Compound; Space group; System; Theory; 50% thermal conductivity accumulation frequency at 100 nm grain size [1/cm]; 90% thermal conductivity accumulation frequency at 100 nm grain size [1/cm]
Cs3RbK2Bi2; P3m1; temp. 300 K; r2SCAN+rVV10; 22; 47
Ba3CoScO6; R-3c; temp. 300 K; r2SCAN+U; 115; 316